Computed values

YNi4Rh2 (No. 139)
functional: r2SCAN
total magnetic moment: 0.00 μB/formula unit

tetragonal KO2 (No. 139)
functional: BEEF-vdW
net magnetic moment: 1.00 μB/formula unit

Pb6Ta8O25 (No. 5)
functional: HSE06
net moment: 0.00 μB/formula unit

MnGeAs2 (I-42d)
functional: LDA
remark: in its own antiferromagnetic order
total magnetic moment per formula unit: 0.00 μB

Co5Pt4 (No. 139)
functional: WC
magnetic moment: 10.45 μB/formula unit

BaNiS2 (P4/nmm)
functional: PBE
total spin moment: 0.00 μB/formula unit

NbV3S8 (No. 44)
functional: rVV10
remark: another spin order may be lower
net magnetic moment per formula unit: 3.27 μB

Pt3CuAs8 (No. 148)
functional: r2SCAN+rVV10
net moment: 0.00 μB/formula unit